{"formula": "Li", "source": "experimental", "Sommerfeld coefficient [mJ/(mol K²)]": 1.6}
{"formula": "CeSn3 (zero field, at 0 K)", "source": "experimental", "Sommerfeld coefficient [mJ/(mol K²)]": 73}
{"formula": "UPt4Ir (F-43m, AuBe5 type, low-temperature C/T, below 2 K or extrapolated to 0 K)", "source": "experimental", "Sommerfeld coefficient [mJ/(mol K²)]": 45}
{"formula": "Nb0.6Pd0.4 (P42/mnm, σ)", "source": "experimental", "Sommerfeld coefficient [mJ/(mol K²)]": 2.7}
{"formula": "VC0.84", "source": "experimental", "Sommerfeld coefficient [mJ/(mol K²)]": 3}
{"formula": "Rh (cubic)", "source": "experimental", "Sommerfeld coefficient [mJ/(mol K²)]": 4.6}
{"formula": "Cu (Fm-3m, fcc, approximate value, C/T extrapolated to 0 K)", "source": "experimental", "Sommerfeld coefficient [mJ/(mol K²)]": 0.7}
{"formula": "NpRh2Sn (linear fit below 10 K, in antiferromagnetic state)", "source": "experimental", "Sommerfeld coefficient [mJ/(mol K²)]": 107}
{"formula": "C6Li", "source": "experimental", "Sommerfeld coefficient [mJ/(mol K²)]": 3}
{"formula": "LaAl2", "source": "experimental", "Sommerfeld coefficient [mJ/(mol K²)]": 11}
{"formula": "K3C60", "source": "experimental", "Sommerfeld coefficient [mJ/(mol K²)]": 34}
{"formula": "Hf", "source": "experimental", "Sommerfeld coefficient [mJ/(mol K²)]": 2.2}
{"formula": "Ag", "source": "experimental", "Sommerfeld coefficient [mJ/(mol K²)]": 0.63}
{"formula": "Na (C/T extrapolated to 0 K)", "source": "experimental", "Sommerfeld coefficient [mJ/(mol K²)]": 1.5}
{"formula": "NbO (ordered defect NaCl type)", "source": "experimental", "Sommerfeld coefficient [mJ/(mol K²)]": 2.5}
{"formula": "CeRh (Cmcm, CrB type, low-temperature linear term)", "source": "experimental", "Sommerfeld coefficient [mJ/(mol K²)]": 17}
{"formula": "Cu (data below 1 K)", "source": "experimental", "Sommerfeld coefficient [mJ/(mol K²)]": 0.72}
{"formula": "URu2Si2 (magnetically ordered state)", "source": "experimental", "Sommerfeld coefficient [mJ/(mol K²)]": 65}
{"formula": "UAuPt4 (F-43m, polycrystal, AuBe5 type, fit 6-13 K)", "source": "experimental", "Sommerfeld coefficient [mJ/(mol K²)]": 260}
{"formula": "Nb", "source": "experimental", "Sommerfeld coefficient [mJ/(mol K²)]": 7.8}
{"formula": "Pd (about 99.99% pure, calorimetric)", "source": "experimental", "Sommerfeld coefficient [mJ/(mol K²)]": 9.3}
{"formula": "Pb (fcc)", "source": "experimental", "Sommerfeld coefficient [mJ/(mol K²)]": 3}
{"formula": "URu2Si2 (above the 17.5 K transition)", "source": "experimental", "Sommerfeld coefficient [mJ/(mol K²)]": 180}
{"formula": "YbPdSb (F-43m, MgAgAs type)", "source": "experimental", "Sommerfeld coefficient [mJ/(mol K²)]": 471}